Calculated properties

r2SCAN+rVV10 with HSE06 band edges run on perovskite calcium stannate (010) deposited on K2HgO2 (001) finished: hole barrier from CaSnO3 into K2HgO2 = 0.724 eV, electron barrier from K2HgO2 into CaSnO3 = 1.64 eV
r2SCAN+rVV10 run on silver gallium telluride (110) deposited on cubic cadmium selenide (110) (remark: not checked against measurements) finished: hole barrier from AgGaTe2 into CdSe = 0.91 eV, electron barrier from CdSe into AgGaTe2 = 0.60 eV
r2SCAN+rVV10 with HSE06 band edges run on CaPtO3 (010) deposited on AgYTe2 (100) finished: hole barrier from CaPtO3 into AgYTe2 = -1.49 eV, electron barrier from AgYTe2 into CaPtO3 = 0.18 eV
r2SCAN+rVV10 with HSE06 band edges run on lanthanum lutetium oxide (111) deposited on aluminum nitride (10-10) finished: hole barrier from LaLuO3 into AlN = -0.34 eV, electron barrier from AlN into LaLuO3 = 0.57 eV
r2SCAN+rVV10 with HSE06 band edges run on Fm-3m K2Se(110) on F-43m ErAuSn(110), fit 2 (remark: 4f levels left out) finished: hole barrier from K2Se into ErAuSn = -3.03 eV, electron barrier from ErAuSn into K2Se = -0.0963 eV
r2SCAN+rVV10 with HSE06 band edges run on Pnnm In4Se3(010) on I41/amd Mg2NF(001) finished: hole barrier from In4Se3 into Mg2NF = 1.60 eV, electron barrier from Mg2NF into In4Se3 = -1.45 eV
r2SCAN+rVV10 with HSE06 band edges run on Pnma ThSe2(001) on R-3c ZnCO3(10-14) finished: hole barrier from ThSe2 into ZnCO3 = 3.39 eV, electron barrier from ZnCO3 into ThSe2 = -1.40 eV
r2SCAN+rVV10 run on P63mc InN(10-10) on P63mc AlN(10-10) (remark: this method missed its lab check) finished: hole barrier from InN into AlN = 1.02 eV, electron barrier from AlN into InN = -3.83 eV [observed: the interface of AlN with InN: valence band offset = 1.71 eV (InN's edge is the higher, film, InN grown on AlN, strained overlayer, in situ XPS); the interface of InN with AlN: conduction band offset = 2.4 eV (in size, (000-1) face, InN on AlN(000-1), photoemission)]
r2SCAN+rVV10 with HSE06 band edges run on Pnnm OsP2(010) on I4/mmm SrO2(001) finished: hole barrier from OsP2 into SrO2 = -0.26 eV, electron barrier from SrO2 into OsP2 = -3.58 eV
r2SCAN+rVV10 with HSE06 band edges run on NbBO4 (100) deposited on rubidium selenide (111) finished: hole barrier from NbBO4 into Rb2Se = -3.44 eV, electron barrier from Rb2Se into NbBO4 = -1.77 eV
r2SCAN+rVV10 with HSE06 band edges run on P63mc GaN(10-10) on Cmcm KCuO2(110) finished: hole barrier from GaN into KCuO2 = 1.53 eV, electron barrier from KCuO2 into GaN = 1.79 eV
r2SCAN+rVV10 with HSE06 band edges run on zinc oxide (0001)B deposited on hafnium diselenide (0001), fit 2 finished: hole barrier from ZnO into HfSe2 = -0.172 eV, electron barrier from HfSe2 into ZnO = 1.35 eV
HSE run on P-4m2 CdZnTe2(100) [zincblende (110)] on I-42d ZnSnSb2(110) (remark: not checked against measurements) finished: hole barrier from CdZnTe2 into ZnSnSb2 = -0.79 eV, electron barrier from ZnSnSb2 into CdZnTe2 = 0.38 eV
r2SCAN+rVV10 with HSE06 band edges run on silver aluminum telluride (101) deposited on magnesium fluoride (100), fit 3 finished: hole barrier from AgAlTe2 into MgF2 = 6.29 eV, electron barrier from MgF2 into AgAlTe2 = -1.38 eV
r2SCAN+rVV10 with HSE06 band edges run on zinc selenide (110) deposited on orthorhombic cesium lead bromide (010) finished: hole barrier from ZnSe into CsPbBr3 = -0.0462 eV, electron barrier from CsPbBr3 into ZnSe = 0.628 eV
r2SCAN+rVV10 with HSE06 band edges run on Fm-3m PbF2(111) on P-3m1 Pd3P2S8(0001) finished: hole barrier from PbF2 into Pd3P2S8 = -0.855 eV, electron barrier from Pd3P2S8 into PbF2 = 2.05 eV